DFT results

r2SCAN meta-GGA gives Hf3Pd12Zn in P4/mmm an electronic density of states at the Fermi level N(EF) of 0.36 per eV per atom.
r2SCAN meta-GGA predicts that PtFrAtO6 in P312 has a ΔE(VB1–VB2) of 0.05 eV.